DFT results

crystal, symmetry, method, result
NiHfF7, P2/c, HSE06 hybrid DFT, calculated band-gap energy 3.23 eV
Y7FeBr12, P-1, r2SCAN+rVV10, avg. Bader charge (Y) 1.71 e; avg. Bader charge (Fe) -2.86 e; avg. Bader charge (Br) -0.76 e
SrRhIrAs2, I-4m2, r2SCAN meta-GGA, ω_p 4.31 eV; rms band velocity at the Fermi level 5.92 ×10⁵ m/s; product of electrical resistivity ρ and carrier mean free path λ 16.3 ×10⁻¹⁶ Ω m²; minimum plasma frequency 4.18 eV; largest principal plasma frequency 4.54 eV; electrical resistivity times electron mean free path (ρ·λ) for transport along the best axis 14.9 ×10⁻¹⁶ Ω m²
Sr2Ca4Te3Se3, C2/m, MS0, ΔH_f -1.96 eV per atom